Calculated properties

DFT (r2SCAN) predicts that Sc4Pd4SnPb (P4/m) has a volume of the unit cell of 192.9 Å³, a number of formula units Z of 1 and a volume per atom of 19.29 Å³.
DFT (PBEsol) gives CoPtNi2 (Pmm2) a unit cell volume of 47.30 Å³ and a number of atoms in the cell of 4.
hybrid DFT (HSE06) gives BaAu2SnTe4 (I222) a cell volume V (16 atoms) of 572.7 Å³.
DFT (PBEsol) predicts that Mg3Cd2Zn3S8 (Cmm2) has a cell volume (32 atoms) of 696.1 Å³.
HSE03+SOC predicts that BaAu2Sn2 (P21/m) has a unit cell volume (10 atoms) of 261.8 Å³.
PET-MAD-S 1.6 (machine-learned potential) gives NbWTi2O8 (Imm2) a volume of the unit cell (Z = 2) of 264.1 Å³.
DFT (PBEsol) predicts that Sc2InN (P6_3/mmc) has a unit cell volume of 133.8 Å³ and a number of formula units Z of 2.
optPBE-vdW gives Au4Cu3 (I4/mmm) a conventional cell volume (14 atoms) of 219.7 Å³ and a volume per atom of 15.69 Å³.
DFT (PBEsol) gives Zr3Si3N8 (R3) a unit cell volume (hexagonal axes, 42 atoms) of 489.7 Å³.
r2SCANh predicts that Be16Te7SeS8 (I-4) has a cell volume V of 1140 Å³ and a number of atoms in the cell of 64.
DFT-LDA predicts that PbMgSSe (P3m1) has a unit cell volume (4 atoms) of 119.6 Å³ and a volume per atom of 29.91 Å³.
DFT (r2SCAN) gives SrTiO (P2/c) a unit-cell volume of 1356 Å³ and a number of formula units Z of 26.
DFT (r2SCAN) predicts that Ga4As3Sb (R3m) has a cell volume (hexagonal axes) of 581.9 Å³, a number of formula units Z of 3 and a volume per atom of 24.25 Å³.
PET-OMat-S+D3(BJ) (machine-learned potential) predicts that NaInSe2 (I-42d) has a unit-cell volume (16 atoms) of 470.6 Å³.
DFT (r2SCAN) predicts that YMg2Rh5Bi2 (R-3m) has a volume of the conventional unit cell (hexagonal axes, 30 atoms) of 527.7 Å³.
PET-MAD-S 1.6 (machine-learned potential) predicts that CuAu-ordered Ga2PAs has a cell volume V of 86.00 Å³ and a number of formula units Z of 1.
DFT-LDA gives ordered Ga2S1.5Se1.5 (P2/m) a unit cell volume (10 atoms) of 198.6 Å³.
DFT (r2SCAN) predicts that Mg2VN2F (P63/mmc) has a unit cell volume of 117.5 Å³, a number of atoms in the cell of 12 and a volume per atom of 9.790 Å³.
DFT-LDA gives Rb2BaTa2O7 (I4/mmm) a cell volume of 352.3 Å³ and a number of formula units Z of 2.
DFT (r2SCAN) gives Mn5Si (P-62m) a unit cell volume (Z = 1) of 63.38 Å³ and a volume per atom of 10.56 Å³.
DFT-LDA predicts that Zn5HgTe6 (P3m1) has a volume of the unit cell (Z = 1) of 332.6 Å³.
DFT (r2SCAN) predicts that Al2AsSb (P3m1) has a unit-cell volume of 104.4 Å³, a number of formula units Z of 1 and a volume per atom of 26.11 Å³.
vdW-DF-cx predicts that ordered NiAl0.5In2.5 (P2/m) has a unit cell volume (8 atoms) of 157.9 Å³ and a volume per atom of 19.73 Å³.
hybrid DFT (HSE06) predicts that CdBe4S2Se3 (I-4m2) has a volume of the conventional unit cell (Z = 2) of 356.5 Å³.
SevenNet-l3i5 (machine-learned potential) predicts that Fe2Pd3Zn (P4/mmm) has a volume of the conventional unit cell (6 atoms) of 84.76 Å³.
rSCAN predicts that VMo (Pm-3m) has a unit cell volume (2 atoms) of 28.54 Å³.
DFT (r2SCAN) predicts that Rb6SnF12 (R-3) has a volume of the unit cell (hexagonal axes, 57 atoms) of 1257 Å³ and a volume per atom of 22.05 Å³.
DFT (r2SCAN) gives La8IrAg2 (C2/m) a conventional cell volume of 699.8 Å³ and a number of formula units Z of 2.
DFT (r2SCAN) gives LaY4Au5 (P4/mmm) a volume of the unit cell of 237.4 Å³, a number of formula units Z of 1 and a volume per atom of 23.74 Å³.
rVV10 gives PbSnS2 (P2_1/c) a cell volume (Z = 4) of 427.3 Å³.
DFT (r2SCAN) gives TaW7 (P4/mmm) a unit cell volume (8 atoms) of 129.4 Å³.
r2SCAN+rVV10 gives Cs2PdF4 (I4/mmm) a unit-cell volume of 332.5 Å³, a number of atoms in the cell of 14 and a volume per atom of 23.75 Å³.